| Compound | Space group | Method | Result |
|---|---|---|---|
| Ti2Ca5N6 | C2/c, no. 15 | r²SCAN | distance between the nearest titanium and nitrogen atoms 1.88 Å; distance between the nearest calcium and nitrogen atoms 2.37 Å |
| HfZrCoRh | F-43m | r²SCAN | distance between the nearest hafnium and cobalt atoms 2.80 Å; distance between the nearest hafnium and rhodium atoms 2.80 Å; distance between the nearest zirconium and cobalt atoms 2.80 Å |
| C4H8O8V | Aea2 | r²SCAN+U+rVV10 | distance between the nearest hydrogen and oxygen atoms 0.99 Å; distance between the nearest hydrogen and carbon atoms 1.09 Å; distance between the nearest carbon and oxygen atoms 1.25 Å; distance between the nearest vanadium and oxygen atoms 1.59 Å |
| Ga3FeSc3 | C2/m, no. 12 | r²SCAN | distance between the nearest iron and gallium atoms 2.40 Å; shortest Ga–Ga bond length 2.53 Å; distance between the nearest scandium and gallium atoms 2.81 Å |
| Nb2TeSe8 | I422 | r²SCAN+rVV10 | shortest Se–Se bond length 2.43 Å; distance between the nearest niobium and selenium atoms 2.61 Å; shortest Te–Te bond length 2.72 Å |
| Rb2NpZrO6 | Fm-3m | r²SCAN+U | distance between the nearest neptunium and oxygen atoms 2.09 Å; distance between the nearest zirconium and oxygen atoms 2.12 Å; distance between the nearest rubidium and oxygen atoms 2.98 Å |
| Os2Na2O7 | Imma, no. 74 | r²SCAN | distance between the nearest osmium and oxygen atoms 1.78 Å; distance between the nearest sodium and oxygen atoms 2.27 Å |
| Au2F5 | C2/c | r²SCAN | distance between the nearest gold and fluorine atoms 1.94 Å |
| HgKCsO2 | I4mm, no. 107 | r²SCAN | distance between the nearest mercury and oxygen atoms 1.97 Å; distance between the nearest potassium and oxygen atoms 2.79 Å; distance between the nearest cesium and oxygen atoms 2.80 Å |
| EuPt4Hg | F-43m | r²SCAN | shortest Pt–Pt bond length 2.69 Å; distance between the nearest platinum and mercury atoms 3.16 Å; distance between the nearest europium and platinum atoms 3.17 Å |
| In2Au8Y | C2/m, no. 12 | r²SCAN | distance between the nearest gold and indium atoms 2.88 Å; shortest Au–Au bond length 2.92 Å; distance between the nearest yttrium and gold atoms 2.95 Å |
| sulphotsumoite (Bi3Te2S) | - | r²SCAN+rVV10 | distance between the nearest bismuth and sulfur atoms 2.78 Å; shortest Bi–Bi bond length 3.02 Å; distance between the nearest bismuth and tellurium atoms 3.06 Å |